Calculated properties

formula & space group & theory & result & experiment \\
\hline
NaAcTi$_2$O$_6$ & Amm2 & rev-vdW-DF2 & theoretical smallest direct band-gap energy E$_g$,dir 2.26 eV & - \\
LuAlO$_3$ & P6$_3$/mmc & DFT-HSE06 & theoretical smallest direct band-gap energy E$_g$,dir 5.66 eV; ρ 7.32 g/cm3 & LuAlO3 (perovskite, Pnma): density 8.3 g/cm³ (single crystal, Ce-activated) \\
Cs$_6$Ge$_3$Br$_2$Cl$_{10}$ & Cm & DFT-HSE06 & theoretical smallest direct band-gap energy E$_g$,dir 2.34 eV & - \\
Na$_2$S$_2$O$_6$ & C2/m & DFT-PBE & theoretical smallest direct band-gap energy E$_g$,dir 4.71 eV & - \\